Calculated properties

Crystal & Space group & Functional & Remark & Total magnetic moment [μB/formula unit] \\
\hline
Mn3Cr5Fe3Si5 & R3m & OFR2 & doubtful: the run may have ended in a false, metastable or unconverged electronic or spin state; another spin order may be lower & 12.68 \\